CAM-B3LYP run on marcasite ruthenium diphosphide, using the r²SCAN-relaxed structure finished: calculated band gap Eg = 3.53 eV [expt.: optical gap 1.0 eV (ceramic, 298 K, approximate, sintered, diffuse reflectance)]